According to r2SCAN+U, Ni3Mo2O8(SeO3) in P-1 has a closest Se–O contact distance of 1.66 angstrom, a closest Mo–O contact distance of 1.72 angstrom and a closest Ni–O contact distance of 1.98 angstrom.

According to r2SCAN+rVV10, K5Br4F in I4/mmm has a closest K–F contact distance of 2.71 angstrom and a closest K–Br contact distance of 3.06 angstrom.

According to r²SCAN, Pb3Gd8O8 in C2/m, #12 has a closest Gd–O contact distance of 2.20 angstrom and a closest Pb–Gd contact distance of 3.33 angstrom.

According to r²SCAN, Ba5Ge2N6 in C2/c, #15 has a closest Ge–N contact distance of 1.85 angstrom and a closest Ba–N contact distance of 2.59 angstrom.

At the r2SCAN+rVV10 level, RbSc5Te8 in C2/m, #12 shows a closest Sc–Te contact distance of 2.86 angstrom and a closest Rb–Te contact distance of 3.87 angstrom.

At the r²SCAN level, Ca2Ir2Cu in Immm, #71 shows a first-neighbor distance r(Ir–Ir) of 2.45 angstrom, a closest Ir–Cu contact distance of 2.57 angstrom and a closest Ca–Ir contact distance of 3.04 angstrom.

According to r2SCAN+rVV10, K3InBr4 in I4/mmm, #139 has a closest K–Br contact distance of 3.25 angstrom and a closest In–Br contact distance of 3.27 angstrom.

At the r2SCAN+U level, MnTaO4 in P-1, #2 shows a closest Ta–O contact distance of 1.89 angstrom and a closest Mn–O contact distance of 1.90 angstrom.